Compound  Symmetry  System  Functional  Remark  Result
YOF  Pnma  Mg on Y's site  r²SCAN with HSE06 band edges  further charges may be stable  zero-phonon line for electron capture in charge state 0 5.23 eV; reorganisation energy λ for electron capture by a centre of charge 0 1.56 eV; average phonon energy ⟨ħω⟩ for electron trapping at a defect of charge 0 55 meV; Huang–Rhys factor (lower bound) for electron capture in the 0 charge state 28.5; classical barrier height Eb for radiationless electron capture at defect charge 0 2.15 eV; luminescence band maximum for radiative capture of an electron by the defect with charge 0 3.66 eV
α-arsenic(III) selenide  -  tin substituting for arsenic, site 4e at 0.37 0.2 0.76  HSE06  -  zero-phonon line for electron capture in charge state 0 1.23 eV; reorganisation energy λ for electron capture by a centre of charge 0 0.42 eV; average phonon energy ⟨ħω⟩ for electron trapping at a defect of charge 0 17 meV; Huang–Rhys factor (lower bound) for electron capture in the 0 charge state 24.6; classical barrier height Eb for radiationless electron capture at defect charge 0 0.40 eV; luminescence band maximum for radiative capture of an electron by the defect with charge 0 0.81 eV
C17H10AgF5N4O2  P-1  S on F's site, site 2i at 0.39 0.67 0.2  r²SCAN+rVV10 with HSE06 band edges  -  zero-phonon line energy E_ZPL for capture of a hole by the defect with charge -1 1.76 eV; relaxation energy E_rel (hole capture, initial charge -1) 0.36 eV; peak emission energy Eem for hole capture at charge -1 (if radiative) 1.40 eV
BeMgS2  I-42d, no. 122  lithium substituting for beryllium  r²SCAN with HSE06 band edges  further charges may be stable  zero-phonon line for electron capture in charge state 0 3.14 eV; reorganisation energy λ for electron capture by a centre of charge 0 0.66 eV; average phonon energy ⟨ħω⟩ for electron trapping at a defect of charge 0 45 meV; Huang–Rhys factor (lower bound) for electron capture in the 0 charge state 14.6; classical barrier height Eb for radiationless electron capture at defect charge 0 2.33 eV; luminescence band maximum for radiative capture of an electron by the defect with charge 0 2.48 eV